Calculations on HgCdGeSiP4 (I-4, No. 82) (light: lamp, lifetime: 1, gap: HSE06, bands: semilocal) with a photovoltaic cell's simulation (drift-diffusion, with HSE06's gap and AMSET on r2SCAN's bands) yield a power conversion efficiency under lamp illumination of 23.9 %, a PV cell open circuit voltage under lamp irradiation of 0.77 V, a short-circuit photocurrent normalised to incident optical power from the lamp of 404 mA/W and a fill factor under lamp illumination of 77 %.